formula  space group  functional  phonon free energy F_ph(50 K) [meV/atom]  phonon free energy F_ph(100 K) [meV/atom]  phonon free energy F_ph(200 K) [meV/atom]  phonon free energy F_ph(298 K) [meV/atom]  phonon free energy F_ph(600 K) [meV/atom]  phonon free energy F_ph(1000 K) [meV/atom]
Cr2(PO4)I  P2_1/c, monoclinic  r2SCAN+U  75  73  61  42  -50  -225
CaO2  C2/c  r2SCAN  62  61  53  37  -51  -223
rubidium perbromate  Pnma, orthorhombic  r2SCAN  62  56  37  9  -111  -325
rubidium potassium gold arsenide RbK3Au2As2  Pm, monoclinic  r2SCAN+rVV10  17  9  -22  -65  -242  -535
strontium terbium rhodium oxide Sr3TbRhO6  R-3c, rhombohedral  r2SCAN  53  51  40  20  -80  -269
Cr(SO4)F  P-1, triclinic  r2SCAN+U  93  92  85  72  2  -143
terbium orthoferrite  Pnma, orthorhombic  r2SCAN+U  61  59  50  33  -57  -232
yttrium disulfide  P2_1/c, monoclinic  r2SCAN  38  35  21  -4  -123  -339
BaAl4As2O12  I4/m, tetragonal  r2SCAN  86  86  81  70  6  -132
luzonite-type In0.25Ga0.75P  P-43m, cubic  r2SCAN  44  41  27  3  -110  -318
frohbergite (iron ditelluride)  -  r2SCAN  32  29  12  -16  -144  -373
α-lithium orthoborate  -  r2SCAN  97  96  92  82  20  -112